First-principles data

At the TASK level, tetragonal BeCN2 [I-4m2, #119] shows a computed direct–fundamental bandgap difference (TASK) of 0.55 eV.

According to TASK, orthorhombic perovskite lanthanum gallium oxide has a computed direct–fundamental bandgap difference (TASK) of 0.11 eV.